Within PBEsol, a neutral P vacancy (V_{P}) (site 3 of 4) in Ga5AlP6 in Pmm2, No. 25 (24-atom cell, from the pure elements) (remark: doubtful) is found to have an E_f of 3.4 eV.
La6Ge2Te3Se in C2/m, No. 12 was studied in r2SCAN+rVV10, where its principal EFG component Vzz at the Ge site equals 0.83 ×10²¹ V/m², its EFG asymmetry parameter η at the Ge site equals 0.79, its absolute value of the nuclear quadrupole coupling constant of germanium equals 3.95 MHz, its highest Ge NQR frequency equals 0.624 MHz, its principal EFG component Vzz at the Se site equals -1.40 ×10²¹ V/m² and its EFG asymmetry parameter η at the Se site equals 0.07.